{"compound": "Ag₂InAlO₄", "space_group": "P3̄m1, trigonal", "method": "DFT-r2SCAN", "unit cell volume [Å³]": 102.6, "number of formula units Z": 1}